monoclinic CoF₆FrV in C2/m by r2SCAN+U → hull distance 0.0 meV per atom, density ρ 5.13 g/cm3, formation energy with SOC -2.940 eV per atom
tetragonal bismuth oxytelluride in I4/mmm by r2SCAN+rVV10 → total magnetic moment per atom 0.00 Bohr magnetons per atom